We ran DFT-r2SCAN on Be₂AgTi₂ (P4/mbm) (nonmagnetic calculation) and found that its density is 5.50 g/cm³, its cohesive energy is 4.06 eV/atom and its states at Fermi level is 0.59 per eV per atom.
We ran DFT-r2SCAN on titanium vanadium nickel silicide (TiVNiSi$_{3}$) (Amm2, no. 38) and found that its density is 5.216 g/cm³, its mean distance to the nearest neighbour is 2.493 Å, its lattice constant a is 3.393 Å, its lattice constant b is 3.640 Å, its lattice constant c is 12.46 Å and its mean distance from the V site to its 12 nearest neighbours is 2.608 Å.
We ran DFT-r2SCAN on UFeGa intermetallic (P$\bar{6}$2m, no. 189) and found that its density is 11.7 g/cm³.
We ran DFT-r2SCAN on Fe$_{5}$Sn$_{7}$ intermetallic (I4mm, no. 107) and found that its density is 7.88 g/cm³, its energy above competing phases is 156 meV/atom, its cohesive energy is 3.69 eV/atom and its states at Fermi level is 0.51 per eV per atom.
We ran r2SCAN+rVV10 on amorphous Zr70Y21Hf9 oxynitride with 8% N (remark: a learned potential made the glass) and found that its density is 5.84 g/cm³.
When indium gallium aluminum oxide glass (In$_{0.67}$Ga$_{0.17}$Al$_{0.16}$O$_{1.5}$) is calculated with r2SCAN+rVV10 (remark: a learned potential made the glass), the density is 6.16 g/cm³.
We ran DFT-r2SCAN on lanthanum gold oxide (La$_{3}$AuO$_{6}$) (P2$_{1}$/c, no. 14) and found that its density is 7.02 g/cm³, its energy above competing phases is 127 meV/atom and its cohesive energy is 6.00 eV/atom.
We ran DFT-r2SCAN on CaAu$_{8}$In$_{2}$ intermetallic (C2/m, no. 12) and found that its density is 14.7 g/cm³.
We ran r2SCAN+rVV10 on magnesium mercury selenide (Mg$_{3}$HgSe$_{4}$) (I$\bar{4}$2m, no. 121) and found that its density is 4.59 g/cm³, its energy above competing phases is 27 meV/atom and its cohesive energy is 3.26 eV/atom.
When indium gallium antimonide (InGa$_{3}$Sb$_{4}$) (I$\bar{4}$2m, no. 121) is calculated with DFT-r2SCAN, the density is 5.55 g/cm³, the energy above competing phases is 9 meV/atom and the cohesive energy is 2.87 eV/atom.
When aluminum tantalum oxide (AlTa$_{3}$O$_{9}$) (Pmc2$_{1}$, no. 26) is calculated with DFT-r2SCAN, the density is 7.71 g/cm³, the energy above competing phases is 136 meV/atom and the cohesive energy is 7.09 eV/atom.
When GeZrLaO$_{x}$ glass (Ge:Zr:La = 52:25:23) is calculated with r2SCAN+rVV10 (remark: a learned potential made the glass), the density is 4.969 g/cm³, the Young's modulus is 77.953 GPa, the mean coordination of the cations is 5.490, the mean bond length is 2.102 Å and the formation energy is -2.674 eV/atom.
We ran DFT-PBEsol on magnesium ruthenium telluride (MgRuTe) (F$\bar{4}$3m, no. 216) and found that its density is 7.117 g/cm³, its mean distance to the nearest neighbour is 2.676 Å, its lattice constant a is 6.181 Å and its mean distance from the Ru site to its 8 nearest neighbours is 2.676 Å.
We ran DFT-r2SCAN on Pb$_{2}$Cu$_{2}$Sn$_{2}$Se$_{3}$S$_{2}$ (C2/m, no. 12) and found that its density is 6.56 g/cm³ and its cohesive energy is 3.44 eV/atom.
We ran r2SCAN+rVV10 on CrO₅Ru (No. 2) and found that its density is 4.22 g/cm³, its energy above competing phases is 119 meV/atom and its cohesive energy is 4.91 eV/atom.
When SiLaTeO$_{x}$ glass (Si:La:Te = 36:14:50) is calculated with r2SCAN+rVV10 (remark: a learned potential made the glass), the density is 4.62 g/cm³.
When titanium tantalum carbide (TiTa$_{5}$C$_{4}$) (C2/m, no. 12) is calculated with DFT-r2SCAN, the density is 13.15 g/cm³, the energy above competing phases is 77 meV/atom, the cohesive energy is 8.20 eV/atom and the states at Fermi level is 0.30 per eV per atom.
When Co–Ta glass (82 at.% Co and 18 at.% Ta) is calculated with DFT-r2SCAN (remark: a learned potential made the glass), the density is 11.102 g/cm³ and the formation energy is 0.060 eV/atom.
We ran DFT-r2SCAN on tin silicide (Sn$_{3}$Si) (Pmma, no. 51) and found that its density is 5.135 g/cm³, its mean distance to the nearest neighbour is 2.684 Å, its lattice constant a is 4.434 Å, its lattice constant b is 4.435 Å, its lattice constant c is 12.64 Å and its mean distance from the Sn site to its 4 nearest neighbours is 2.750 Å.
We ran DFT-r2SCAN on Al9PbBi2Sb7Te (R3m) and found that its density is 5.02 g/cm³ and its cohesive energy is 3.21 eV/atom.
We ran r2SCAN+D3(BJ) on Po$_{2}$As$_{2}$Se (R$\bar{3}$m, no. 166) and found that its density is 7.792 g/cm³, its mean distance to the nearest neighbour is 2.854 Å, its lattice constant a is 4.035 Å, its lattice constant c is 29.33 Å and its mean distance from the Po site to its 3 nearest neighbours is 2.875 Å.
When Ir2MnGa (Fm-3m) is calculated with DFT-r2SCAN, the density is 15.25 g/cm³, the energy above competing phases is -20 meV/atom, the cohesive energy is 5.56 eV/atom and the states at Fermi level is 0.28 per eV per atom.
When Ag$_{3}$Zn intermetallic (Pm$\bar{3}$m, no. 221) is calculated with DFT-PBEsol, the density is 10.10 g/cm³, the mean distance to the nearest neighbour is 2.828 Å, the lattice constant a is 3.999 Å and the mean distance from the Zn site to its 12 nearest neighbours is 2.828 Å.
When CuAgZn4Al2Se8 (Cm) is calculated with DFT-HSE06, the density is 4.971 g/cm³, the mean distance to the nearest neighbour is 2.413 Å, the lattice constant a is 13.32 Å, the lattice constant b is 7.994 Å, the lattice constant c is 9.667 Å and the β of the conventional cell is 133.4 °.